First-principles data

When N₄Sc₂SnZn [Pm] is calculated with MACE-MPA-0+D3(BJ) (machine-learned potential), the lowest q = 0 optical phonon frequency ν_opt (minus sign if imaginary) is 87.53 cm-1.

When B₆Ba₃F₂O₁₁ [P2₁] is calculated with r2SCAN, the single-crystal elastic constant C46 is 12.0 GPa.

We ran PET-MAD-S 1.6+D3(BJ) (machine-learned potential) on Ga₂S₂Te₂Zn [P1] and found that its bulk modulus B0 is 43 GPa.

We ran r2SCAN+rVV10 on Sn2P2O7 [P-1] and found that its ΔE(VB1–VB2) is 0.19 eV.

When CSbY₂ [P6₃/mmc] is calculated with r2SCAN, the principal EFG component Vzz at the Y site is 0.99 ×10²¹ V/m², the electric field gradient asymmetry η at the yttrium nucleus is 0.00, the principal EFG component Vzz at the C site is 0.31 ×10²¹ V/m², the electric field gradient asymmetry η at the carbon nucleus is 0.00, the principal EFG component Vzz at the Sb site is -32.5 ×10²¹ V/m² and the electric field gradient asymmetry η at the antimony nucleus is 0.00.

When Ta4Mn [I4/m] is calculated with r2SCAN+rVV10, the average DOS within approximately ±0.2 eV of the Fermi level is 0.772 states/eV per atom.

We ran r2SCAN on Ag2Zn3Al7 [P2/m] and found that its single-crystal elastic constant C46 is 5.6 GPa.

We ran r2SCAN+rVV10 on the GeAsSe (001)/Ca₃BiN (100) interface and found that its work per unit area to separate the interface into two free surfaces is 1.15 J m⁻², its shortest distance across the interface is 1.80 Å and its interface dipole barrier is 2.06 eV.

We ran r2SCAN+U on Sr3CoTi2O9 [P-3m1] and found that its electron effective mass m* is 3.70 m_e.

We ran r2SCAN+rVV10 on IrS₄Ti [P2/m] and found that its single-crystal elastic constant C44 is 19.5 GPa, its single-crystal elastic constant C55 is 20.5 GPa, its single-crystal elastic constant C66 is 29.0 GPa, its single-crystal elastic constant C15 is -13.8 GPa, its single-crystal elastic constant C25 is 10.2 GPa and its single-crystal elastic constant C35 is 2.0 GPa.

When Co₂FeSi₆ [Cmcm] is calculated with r2SCAN, the magnetic moment is 0.00 μB/atom.

When Zn2Mo3O8 [P63mc] is calculated with r2SCAN+U, the me* in the ab plane is 7.4 m_e and the effective electron mass in the c direction is 14 m_e.

We ran HSE06, as a correction to r2SCAN+rVV10 on the (110) surface of Na2SrSnSe4 [I-42m] (atoms: as cut) and found that its surface ionisation energy calculated with HSE06 is 4.02 eV and its surface HSE06 electron affinity is 1.11 eV.

When AlO₆Sc₃ [R3̄] is calculated with MACE-MPA-0 (machine-learned potential), the lowest q = 0 optical phonon frequency ν_opt (minus sign if imaginary) is 158.6 cm-1.

We ran r2SCAN on PtSn₃V₁₂ [Pmmm] and found that its Fermi-level density of states g(EF) in the presence of SOC is 0.97 per eV per atom.

We ran PBEsol on the point defect Br_O (site 1 of 4) in LiO₈W₂Yb [P2/c] (1 out of 32) (remark: doubtful) and found that its substitution energy E_sub is 1.58 eV.

When Li₄Nb₃O₁₆Sb₂V₃ [Cm] is calculated with r2SCAN+U, the closest Nb–O contact distance is 1.87 Å, the closest V–O contact distance is 1.92 Å, the closest Li–O contact distance is 1.93 Å and the closest Sb–O contact distance is 2.03 Å.

We ran r2SCAN on PbTiO₃ (lead titanium oxide) [P2₁/m] and found that its E_hull is 19 meV atom⁻¹, its crystal binding energy relative to isolated atoms is 5.73 eV per atom, its density is 6.59 g/cm³ and its E_form (SOC) is -2.465 eV per atom. When PbTiO3 (P4mm) is measured, the density is 7.9 g/cm³ (single crystal) and the formation enthalpy is -1195 kJ/mol (298 K).

We ran r2SCAN on VIr3In2 [P4/mmm] and found that its 3d-projected electron count per V site in the occupied bands is 3.7, its barycentre of the filled part of the V 3d band referenced to the Fermi energy is -2.73 eV, its 5d-projected electron count per Ir site in the occupied bands is 8.1, its barycentre of the filled part of the Ir 5d band referenced to the Fermi energy is -2.97 eV, its 5s-projected electron count per In site in the occupied bands is 1.0 and its barycentre of the filled part of the In 5s band referenced to the Fermi energy is -7.17 eV.

We ran r2SCAN+rVV10 with HSE06 band edges on the point defect Ba_In in zinc-blende indium(III) arsenide (remark: further charges may be stable) and found that its unpaired electron count at charge +1 is 0.00 and its unpaired electron count at charge 0 is 1.

We ran r2SCAN on AuGeSiP3 [Cm] (at 600 K) (remark: metallic, and in good metals electrons carry most of the heat; the lattice part leaves out scattering by electrons, so may be too high) and found that its intragranular κ_lat along the a axis (grain size 100 nm) is 1.1 W/m·K, its κL along b in a single 100 nm grain is 3.6 W/m·K and its κL ∥ c (within one 100 nm grain) is 1.1 W/m·K.

We ran PBEsol+DMFT on MoNbZr [P3m1] and found that its largest screened d-shell local moment in the paramagnetic phase is 0.103 μB, its largest instantaneous d-shell moment m_inst is 1.762 μB and its mass enhancement m*/m is 1.072.

We ran r2SCAN on FeNb₂PdSn₂ [I4̄2d] and found that its maximum thickness-shear electromechanical coupling coefficient k² is 11.8 %, its thin-film piezo coefficient e31f (max.) is 2.44 C/m2 and its maximum piezoelectric energy-harvesting figure of merit (FOM) is 15.3 GPa.

When Zn3Ga3Al2 [P-1] is calculated with r2SCAN, the single-crystal elastic constant C11 is 97.3 GPa, the single-crystal elastic constant C12 is 57.5 GPa, the single-crystal elastic constant C13 is 58.4 GPa, the single-crystal elastic constant C22 is 108 GPa, the single-crystal elastic constant C23 is 50.5 GPa and the single-crystal elastic constant C33 is 116 GPa.

We ran r2SCAN on Ca₂IrO₆Ru [C2/m] and found that its magnetic transition temperature (MFA) is 244 K, its ΘCW is -205 K, its spin-wave bandwidth is 96 meV and its spin-wave velocity vsw (maximum) is 33 km s⁻¹.

We ran r2SCAN on P₂SeY₃ [P3̄m1] and found that its average atomic basin volume of yttrium from Bader analysis is 15.3 Å³, its average atomic basin volume of phosphorus from Bader analysis is 30.6 Å³ and its average atomic basin volume of selenium from Bader analysis is 32.5 Å³.

We ran r2SCAN+rVV10 on S₄Sc₂Sr [Pnma] and found that its magnetic moment is 0.00 μB/atom.

We ran r2SCAN+rVV10, against HSE06's band edges on the point defect Ag_Zn in Se₂TeZn₃ [Cc] and found that its acceptor ionization energy is 0.66 eV, its depth of the defect's deepest level from the nearer band edge is 0.66 eV, its defect PL peak position is 1.46 eV and its defect capture barrier Eb (classical) is 3.43 eV.

We ran r2SCAN on Ir3Te4Se2 [C2/m] and found that its volume-normalised absorption cross-section of a small spherical particle in water over 400–700 nm is 8.6 μm²/μm³ and its volume-normalised absorption cross-section of a small spherical particle in water over 700–1350 nm is 3.6 μm²/μm³.

We ran WC on PdSe₂Sn [R3̄m] and found that its heat of formation is -0.33 eV per atom.

When AmLaO₅RaZn [Fmmm] is calculated with r2SCAN, the principal EFG component Vzz at the Ra site is -17.1 ×10²¹ V/m², the electric field gradient asymmetry η at the radium nucleus is 0.19, the principal EFG component Vzz at the La site is 10.6 ×10²¹ V/m², the electric field gradient asymmetry η at the lanthanum nucleus is 0.25, the magnitude of the La quadrupole coupling constant is 53.0 MHz and the highest zero-field quadrupole resonance frequency of the La nuclei is 11.3 MHz.

We ran r2SCAN on Au₇Si₄Y₃ [C2/m] and found that its Y 4d partial density of states at the Fermi level per eV per Y atom is 0.53, its Au 5d partial density of states at the Fermi level per eV per Au atom is 0.079 and its Si 3p partial density of states at the Fermi level per eV per Si atom is 0.26.